DFT results

* Sc5GaS4 [I4/m]: r2SCAN average Sc Bader charge 1.62 e, average Ga Bader charge -1.84 e, average S Bader charge -1.56 e
* Ce4SnSe3 [I4/mmm]: r2SCAN+rVV10 average Ce Bader charge 1.52 e, average Sn Bader charge -1.73 e, average Se Bader charge -1.45 e
* Fr3Mn2Cl7 [I4/mmm]: r2SCAN+U+rVV10 average Fr Bader charge 0.88 e, average Mn Bader charge 1.47 e, average Cl Bader charge -0.79 e
* Y4Ag3Al [P4/mmm]: r2SCAN average Y Bader charge 1.54 e, average Ag Bader charge -1.57 e, average Al Bader charge -1.47 e
* C₁₈H₁₈INOS [#2]: r2SCAN+rVV10 average C Bader charge 0.09 e, average H Bader charge 0.07 e, average O Bader charge -1.16 e, average N Bader charge -1.30 e, average S Bader charge 0.35 e, average I Bader charge -0.72 e
* MnSr₂TeO₆ [#87]: r2SCAN+U average Sr Bader charge 1.64 e, average Mn Bader charge 1.59 e, average Te Bader charge 3.38 e, average O Bader charge -1.38 e
* RbH₃Cl₄ [#167]: r2SCAN average Rb Bader charge 0.89 e, average H Bader charge 0.40 e, average Cl Bader charge -0.52 e
* Al₃Cu₂La [#63]: r2SCAN average La Bader charge 1.22 e, average Cu Bader charge -1.56 e, average Al Bader charge 0.63 e
* Sc3Te3Se [I4132]: r2SCAN+rVV10 average Sc Bader charge 1.65 e, average Te Bader charge -1.15 e, average Se Bader charge -1.50 e
* YTlNa₂Br₆ [#146]: r2SCAN+rVV10 average Na Bader charge 0.88 e, average Tl Bader charge 0.71 e, average Y Bader charge 2.10 e, average Br Bader charge -0.76 e
* Ni2PdSb [Pmmn]: r2SCAN average Ni Bader charge 0.02 e, average Pd Bader charge -0.38 e, average Sb Bader charge 0.34 e
* Ti₃Zr₃Ge₂Si [#189]: r2SCAN average Zr Bader charge 1.21 e, average Ti Bader charge 0.96 e, average Ge Bader charge -2.02 e, average Si Bader charge -2.47 e
* Sn₄PtRh₃Ca₂ [#115]: r2SCAN average Ca Bader charge 1.45 e, average Rh Bader charge -1.02 e, average Pt Bader charge -1.08 e, average Sn Bader charge 0.31 e
* Pt₅Pd₂La₂Sb [#127]: r2SCAN average La Bader charge 1.67 e, average Pd Bader charge -0.25 e, average Pt Bader charge -0.64 e, average Sb Bader charge 0.36 e
* PaInBa₂S₆ [#14]: r2SCAN+rVV10 average Ba Bader charge 1.53 e, average In Bader charge 1.48 e, average Pa Bader charge 2.31 e, average S Bader charge -1.14 e
* ZnCu₂Ca₃ [#123]: r2SCAN average Ca Bader charge 1.29 e, average Cu Bader charge -1.31 e, average Zn Bader charge -1.23 e